Calculated properties

Compound & Symmetry & Case & Functional & Thermopower at 900 K for a doping level of 1e+18 cm⁻³ [μV K⁻¹] & Thermopower at 900 K for a doping level of 1e+19 cm⁻³ [μV K⁻¹] & Thermopower at 900 K for a doping level of 1e+20 cm⁻³ [μV K⁻¹] & Thermopower at 900 K for a doping level of 1e+21 cm⁻³ [μV K⁻¹] \\
\hline
thorium triselenide (ThSe$_{3}$) & P2$_{1}$/m & holes & HSE06 + spin-orbit coupling & 777 & 578 & 380 & 184 \\